Simulation summary

We ran r2SCAN+U on rhombohedral RhFeBa3O6 [R-3c] (at a temperature of 600 K) and found that its frequency below which heat is carried (50%) is 58 cm-1 and its frequency below which heat is carried (90%) is 230 cm-1.

When monoclinic Fe3OF5 [Pm] is calculated with r2SCAN+U, the hole mass (along b) is 4.3 m_e.